Computed values

LaW2SiGeC (P4mm); PET-OMAD-S (machine-learned potential); unit cell volume (6 atoms) 98.46 Å³
BaSrSn (F-43m); MS-PBEl; unit cell volume (Z = 4) 568.6 Å³
Ac4BiO4Br (#12); r2SCANh; unit-cell volume 497.2 Å³; number of atoms in the cell 20
TiTaMo2 (#63); r2SCAN+SOC; conventional cell volume (16 atoms) 259.2 Å³